GGA-PBEsol gives Li5NBr2 in Immm a volume of the unit cell of 269.2 Å³ and a number of formula units Z of 2.

r²SCAN+rVV10 gives Sc4Ir7Ga6 in No. 229 a unit-cell volume (Z = 2) of 536.2 Å³.

r²SCAN+D4 predicts that BiSCl in P3m1 has a unit cell volume of 85.29 Å³ and a number of atoms in the cell of 3.

GGA-PBE predicts that Ti6Co16Ge7 in No. 225 has a cell volume V (Z = 4) of 1445 Å³ and a volume per atom of 12.46 Å³.